Computed values

According to PET-OMat-S (machine-learned potential), hexagonal Pb2Rh3Ba [No. 191] has a cell volume V of 137.6 Å³ and a number of formula units Z of 1.
At the r²SCAN+rVV10 level, triclinic IrY6Br10 [No. 2] shows a cell volume V (Z = 1) of 525.1 Å³.
At the GGA-PBEsol level, rhombohedral zinc telluride [No. 160] shows a cell volume V (hexagonal axes) of 167.5 Å³, a number of formula units Z of 3 and a volume per atom of 27.92 Å³.
At the GGA-PBE level, monoclinic Cd3MgS3Se [No. 6] shows a cell volume V (8 atoms) of 210.1 Å³.
According to MACE-MPA-0 (machine-learned potential), tetragonal TiYO2S [No. 123] has a cell volume V of 73.23 Å³ and a number of formula units Z of 1.
According to r²SCAN+U, dolomite-type MnSnB2O6 has a cell volume V (hexagonal axes) of 303.9 Å³, a number of atoms in the cell of 30 and a volume per atom of 10.13 Å³.
At the HSE level, tetragonal CdBaTe2 [No. 140] shows a cell volume V (Z = 4) of 537.4 Å³.
At the r²SCAN level, PtCu3 [Pmm2] shows a cell volume V (Z = 1) of 50.61 Å³.
According to r²SCAN+rVV10, TaTe4 [P4/ncc] has a cell volume V (60 atoms) of 1777 Å³ and a volume per atom of 29.61 Å³.
According to GGA-PBEsol, cubic sodium hexafluoroantimonate [No. 225] has a cell volume V of 588.9 Å³, a number of formula units Z of 4 and a volume per atom of 18.40 Å³.
At the HSE level, tetragonal Al3Cu3SiSe8 [No. 81] shows a cell volume V of 339.4 Å³ and a number of formula units Z of 1.
According to GGA-PBEsol, monoclinic AlB3N3As [No. 6] has a cell volume V (Z = 1) of 79.92 Å³.